Within BLYP, perovskite gadolinium manganite is found to have a unit cell volume of 246.6 Å³ and a number of atoms in the cell of 20.
germanium(IV) fluoride (GeF₄) [C2/c] was studied in r²SCAN+D3(BJ), where its unit cell volume equals 278.7 Å³, its number of atoms in the cell equals 20 and its volume per atom equals 13.93 Å³.
Within GGA-PBE, AuCo₃Sn₄ [C2/m] is found to have a cell volume (Z = 2) of 302.8 Å³ and a volume per atom of 18.93 Å³.
Within r²SCAN+rVV10, Ag₃Cl₆Sc [R-3] is found to have a cell volume (hexagonal axes, Z = 3) of 686.7 Å³.